{"formula": "cubic CdAg", "sg": "Pm-3m", "xc": "WC", "conventional cell volume [Å³]": 36.34, "number of formula units Z": 1}
{"formula": "Ge2Te2Se", "sg": "Cmc21", "xc": "r²SCAN+rVV10", "unit-cell volume [Å³]": 523.0, "number of atoms in the cell": 20}
{"formula": "tetragonal Ag2MgGeTe4", "sg": "I-42m", "xc": "DFT-LDA", "unit cell volume (16 atoms) [Å³]": 484.7}
{"formula": "orthorhombic In6Au2Pt", "sg": "Immm", "xc": "r2SCAN meta-GGA", "conventional cell volume [Å³]": 412.4, "number of formula units Z": 2}
{"formula": "monoclinic lanthanum monoxide", "sg": "Cm", "xc": "r²SCAN+rVV10", "unit cell volume (56 atoms) [Å³]": 1002, "volume per atom [Å³]": 17.89}
{"formula": "cubic mercury(II) fluoride", "sg": "Fm-3m", "xc": "r²SCANh", "unit cell volume (12 atoms) [Å³]": 169.1}
{"formula": "In4Sb", "sg": "P-3m1", "xc": "PET-MAD-S 1.6 (machine-learned potential)", "unit cell volume [Å³]": 132.7, "number of formula units Z": 1, "volume per atom [Å³]": 26.54}
{"formula": "orthorhombic NiFe4", "sg": "Fmmm", "xc": "r2SCAN meta-GGA", "cell volume (Z = 4) [Å³]": 230.1, "volume per atom [Å³]": 11.51}
{"formula": "cubic potassium tin iodide", "xc": "r2SCAN meta-GGA", "conventional cell volume (Z = 1) [Å³]": 240.3}
{"formula": "rhombohedral Mn3CrRe2", "sg": "R-3m", "xc": "DFT (PBEsol)", "unit cell volume (hexagonal axes, 18 atoms) [Å³]": 211.0, "volume per atom [Å³]": 11.72}
{"formula": "tetragonal Sn2ZnLu", "sg": "P4/nmm", "xc": "r2SCAN meta-GGA", "cell volume (8 atoms) [Å³]": 178.0}
{"formula": "KSr2SbO", "sg": "P4/mmm", "xc": "vdW-DF-C09", "unit-cell volume [Å³]": 129.9, "number of formula units Z": 1, "volume per atom [Å³]": 25.99}
{"formula": "strontianite (strontium carbonate)", "xc": "LAK", "unit-cell volume (20 atoms) [Å³]": 261.8}
{"formula": "orthorhombic Al3Cu2NiZrY2", "sg": "Amm2", "xc": "r2SCAN meta-GGA", "volume of the unit cell [Å³]": 322.3, "number of formula units Z": 2}
{"formula": "rhombohedral Zn3Ag2", "sg": "R-3m", "xc": "DFT (PBEsol)", "unit-cell volume (hexagonal axes) [Å³]": 224.0, "number of atoms in the cell": 15}
{"formula": "orthorhombic BiZr2Y2Sb", "sg": "Cmmm", "xc": "SevenNet-0 (machine-learned potential)", "unit cell volume (24 atoms) [Å³]": 628.4}
{"formula": "cubic mercury(I) iodide", "sg": "F-43m", "xc": "rev-vdW-DF2", "unit-cell volume (8 atoms) [Å³]": 374.1}
{"formula": "monoclinic Al2ZnSr2", "sg": "C2/m", "xc": "r2SCAN meta-GGA", "unit cell volume [Å³]": 551.8, "number of formula units Z": 4}
{"formula": "trigonal Nb2CN", "sg": "P-3m1", "xc": "DFT (PBEsol)", "unit cell volume [Å³]": 128.3, "number of atoms in the cell": 12}
{"formula": "rhombohedral strontium hexafluorogermanate", "sg": "R-3m", "xc": "DFT (PBEsol)", "unit-cell volume (hexagonal axes) [Å³]": 299.9, "number of atoms in the cell": 24}
{"formula": "tetragonal InMg3Ba2Ge4", "sg": "P-4m2", "xc": "r2SCAN meta-GGA", "unit cell volume (10 atoms) [Å³]": 251.7}
{"formula": "tetragonal MnTi4", "sg": "I4/m", "xc": "HSE06 hybrid DFT", "unit cell volume [Å³]": 155.9, "number of formula units Z": 2}
{"formula": "orthorhombic CoMnP", "sg": "Pnma", "xc": "r2SCAN meta-GGA", "unit cell volume [Å³]": 135.6, "number of formula units Z": 4, "volume per atom [Å³]": 11.30}
{"formula": "SiGeTe2I2", "sg": "P-1", "xc": "BEEF-vdW", "unit cell volume [Å³]": 498.5, "number of formula units Z": 2}